First-principles data

crystal	space group	method	volume of the unit cell [Å³]	number of atoms in the cell
V2O	C222	r2SCAN	66.19	6